C4Te6 [P2_1/c, #14] by rVV10 => conventional cell volume (Z = 2) 547.5 Å³
τ-boride Co21V2B6 by r²SCAN => cell volume 1114 Å³, number of atoms in the cell 116
SrSi2 (strontium disilicide) [P4_332, #212] by PBEsol => unit cell volume (12 atoms) 273.0 Å³
Ca2LaGaO [P4/mmm] by r²SCAN => volume of the conventional unit cell (5 atoms) 114.8 Å³
gold bismuth antimonide (AuBi2Sb) [R-3m, #166] by r²SCAN => unit cell volume (hexagonal axes, Z = 3) 341.9 Å³, volume per atom 28.49 Å³
barium aluminum titanium oxide (BaAl2Ti2O8) [P-3, #147] by SevenNet-l3i5 (machine-learned potential) => cell volume V (Z = 1) 219.9 Å³
intermetallic FeNi3 [I4/mmm, #139] by PBEsol (remark: not the ground state; doubtful) => unit cell volume (Z = 2) 84.40 Å³, volume per atom 10.55 Å³
intermetallic U4Ir7Be6 [Im-3m, #229] by r²SCAN => volume of the unit cell (34 atoms) 516.1 Å³
rubidium platinum selenide (Rb2Pt3Se4) [Fddd, #70] by r²SCAN+rVV10 => unit-cell volume (Z = 8) 1917 Å³
intermetallic Y2NiPt4Al3 [P-4m2, #115] by r²SCAN => cell volume V 177.4 Å³, number of atoms in the cell 10
SiO2 [I41/amd] by revPBE => volume of the conventional unit cell (Z = 4) 107.7 Å³, volume per atom 8.979 Å³
antifluorite K2Se [Fm-3m] by r²SCAN => unit-cell volume 452.3 Å³, number of formula units Z 4
lanthanum indium germanide (La6In5Ge) [Cmmm, #65] by r²SCAN => cell volume 718.1 Å³, number of atoms in the cell 24
C26H26Br2N2S3 [P-1] by rVV10 => cell volume (118 atoms) 1246 Å³
delta-titanium hydride [Fm-3m, #225] by PBE => volume of the conventional unit cell 86.51 Å³, number of formula units Z 4
CaSbO2Cl [P2_1/m, #11] by PBEsol => unit-cell volume 186.6 Å³, number of formula units Z 2, volume per atom 18.66 Å³
intermetallic BaSrZn2 [R3m, #160] by SOGGA => cell volume V (hexagonal axes) 417.8 Å³, number of formula units Z 3
titanium nickel germanide (Ti2NiGe2) [P-4m2, #115] by r²SCAN => volume of the conventional unit cell 1162 Å³, number of atoms in the cell 75, volume per atom 15.49 Å³
yttrium hafnium phosphide (YHfP2) [C2/m, #12] by PBEsol => unit cell volume 155.2 Å³, number of formula units Z 2
RbAsTe2 [R3m, #160] by PBEsol+D3(BJ) => volume of the conventional unit cell (hexagonal axes, Z = 3) 381.4 Å³, volume per atom 31.78 Å³
InAgGeSe4 [I-4, #82] by r²SCAN => cell volume V (14 atoms) 394.2 Å³, volume per atom 28.16 Å³
LiAlC2N4 [C2/m, #12] by r²SCAN+rVV10 => unit-cell volume 154.2 Å³, number of formula units Z 2
nickel aluminum silicide (Ni6AlSi) [P4/mmm, #123] by r²SCAN+rVV10 => cell volume V 84.73 Å³, number of atoms in the cell 8, volume per atom 10.59 Å³
Cu12AlZnBi2 [P-6m2] by PBEsol => unit cell volume (Z = 1) 219.0 Å³, volume per atom 13.69 Å³